Computed values

When 4H-NbSe2 (space group P-6m2) is calculated with r2SCAN+rVV10, the spin polarisation P(E_F) is -45 %.
We ran r2SCAN+rVV10 on CsFeNpS3 (space group Cmcm) and found that its spin polarisation P(E_F) is -100 %.